Calculated properties

Compound	Space group	Functional	Remark	Result
niobium monophosphide	Cmcm, orthorhombic	RPBE	-	unit cell volume 124.8 Å³; number of formula units Z 4; volume per atom 15.60 Å³
C2CoCr2Fe3Ga2	Fmmm, orthorhombic	DFT-PBEsol	-	volume of the unit cell 421.9 Å³; number of formula units Z 4; volume per atom 10.55 Å³
Be4IrTl	F-43m, cubic	MS0	-	cell volume (24 atoms) 261.8 Å³
CsSn5	P6/mmm, hexagonal	r2SCAN+rVV10	-	unit-cell volume 198.0 Å³; number of atoms in the cell 6; volume per atom 33.00 Å³
Ga4Mn	Im-3m, cubic	DFT-r2SCAN	-	conventional cell volume (Z = 2) 173.3 Å³
B2GeO5	P1, triclinic	r2SCAN+rVV10	-	cell volume 100.9 Å³; number of formula units Z 1
Mn7Pt24Th	P4/mmm, tetragonal	DFT-r2SCAN	-	volume of the unit cell 497.9 Å³; number of atoms in the cell 32
Nb7Ge	P21/m	DFT-r2SCAN	-	cell volume (32 atoms) 568.3 Å³
Fe4Co	I4/m	MEAM (force field)	-	unit-cell volume (Z = 2) 116.6 Å³
CdPbSeTe	P3m1	SCAN+rVV10	-	cell volume V 287.3 Å³; number of formula units Z 2
Fe2MnPt	I4/mmm, tetragonal	DFT-HSE06	not the ground state	unit cell volume 115.0 Å³; number of formula units Z 2; volume per atom 14.37 Å³
Ge5SrTe6	C2/m, monoclinic	PET-OMat-S (machine-learned potential)	-	unit-cell volume 711.1 Å³; number of formula units Z 2; volume per atom 29.63 Å³